We ran SevenNet-l3i5 (machine-learned potential) on AgLiHgSiTe₄ (I4̄) (remark: without LO-TO splitting) and found that its top optical phonon is 337 cm-1. When Ca2SnGeN4 (Pmn21) is calculated with DFT (r2SCAN), the computed least direct gap with spin-orbit coupling is 1.32 eV.